DFT results

When In2B3N3P2 in I-4m2, tetragonal is calculated with r2SCAN, the cell volume V is 262.1 Å³ and the number of atoms in the cell is 20.
We ran r2SCAN0+SOC on Ga2Si2O7 in Fd-3m, cubic and found that its unit cell volume (88 atoms) is 737.4 Å³.
When zinc-blende GeSi in F-43m is calculated with HSE06, the unit-cell volume is 171.0 Å³ and the number of atoms in the cell is 8.
We ran PBEsol on Nb3MoO6 in R3 and found that its cell volume V (hexagonal axes, Z = 3) is 333.0 Å³.
When ZrZnSn2 in P4/mmm, tetragonal is calculated with PET-OMat-S (machine-learned potential), the volume of the unit cell (Z = 1) is 86.06 Å³.
When KCd2InTe4 in I-42m, tetragonal is calculated with MACE-MPA-0 (machine-learned potential), the volume of the conventional unit cell is 642.7 Å³, the number of formula units Z is 2 and the volume per atom is 40.17 Å³.
We ran r2SCAN on YOBr in P4/nmm, tetragonal and found that its unit cell volume is 126.6 Å³ and its number of atoms in the cell is 6.
We ran PBEsol on CsRbCaCl4 in I4mm and found that its volume of the unit cell is 469.7 Å³ and its number of atoms in the cell is 14.